DFT results

ZrSeTe (C2/m) / rev-vdW-DF2 / unit cell volume (Z = 4): 332.9 Å³ / volume per atom: 27.74 Å³
intermetallic YPtAg (Cmcm) / r2SCAN / unit cell volume: 244.8 Å³ / number of formula units Z: 4
Li3Ta2BiO9 (P-3m1) / MACE-MPA-0 (machine-learned potential) / unit cell volume (15 atoms): 199.4 Å³
thallium silver cadmium sulfide (TlAgCd2S4) (P2221) / r²SCAN+rVV10 / unit cell volume: 402.2 Å³ / number of atoms in the cell: 16
sodium magnesium zirconium sulfide (Na2MgZrS4) (P2/m) / PBEsol / unit cell volume: 158.2 Å³ / number of atoms in the cell: 8 / volume per atom: 19.78 Å³
TlLiSSe (Cc) / r²SCANh / unit cell volume (Z = 4): 404.5 Å³ / volume per atom: 25.28 Å³
intermetallic Ta6RuCo (Pm-3) / optB86b-vdW / unit cell volume (8 atoms): 132.3 Å³
LiPtF6 (R-3) / PBEsol / unit cell volume (hexagonal axes, 24 atoms): 301.9 Å³ / volume per atom: 12.58 Å³
CoGeF4 (C2/c) / PET-OMat-S (machine-learned potential) / unit cell volume (Z = 4): 320.3 Å³
CaGePN3 (Cmc21) / r2SCAN / unit cell volume: 335.5 Å³ / number of formula units Z: 4
rock-salt TiN (Fm-3m) / MS2 / unit cell volume (Z = 4): 75.91 Å³
Sn4PbHgSe6 (C2/m) / TPSS / unit cell volume: 655.3 Å³ / number of formula units Z: 2